Calculated properties

1. Ge1 Ir1 Sr1 (No. 129): r²SCAN+rVV10 ε″ (interband, 0.5 eV) 13, ε″ (interband, 0.75 eV) 11, ε″ (interband, 1 eV) 14, ε″ (interband, 1.25 eV) 12, ε″ (interband, 1.5 eV) 13, ε″ (interband, 2 eV) 15
2. As3 La1 Zn3 (No. 194): DFT-r2SCAN average QTAIM charge of La 1.64 e, average QTAIM charge of Zn 0.58 e, average QTAIM charge of As -1.13 e
3. Ca3 Sb3 Yb1 (No. 9): r²SCAN+rVV10 mean atomic volume 29.3 Å³ per atom
4. ordered Ta0.5Nb0.5Se2 (No. 12): r²SCAN+rVV10 absolute value of the nuclear quadrupole coupling constant of niobium 58.3 MHz, highest zero-field quadrupole resonance frequency of the Nb nuclei 9.72 MHz
5. Bi3O2(PO4)2 (P-1): DFT-r2SCAN energy above the hull (EAH) 55 meV/atom, cohesive energy Ec 4.64 eV atom⁻¹, mass density 7.17 g/cc, formation energy E_f calculated with spin–orbit coupling (SOC) -1.733 eV atom⁻¹
6. Y2MnSi (Amm2): DFT-r2SCAN unscreened free-carrier plasma energy ħω_p 2.27 eV, smallest eigenvalue of the unscreened plasma frequency tensor 1.47 eV, lowest plasmon frequency 13.93 eV, solar absorptance of an opaque sample 51 %, visible light transmittance of a 10 nm film 26 %, hyperbolic bandwidth 0.00 eV
7. PrFe4P12 (Im-3): DFT-PBE (remark: 4f moments left out) spin moment at the Fe site 0.00 μ_B
8. Ag1 O2 Te1 Tl5 (No. 123): DFT-r2SCAN mean atomic volume 29.5 Å³ per atom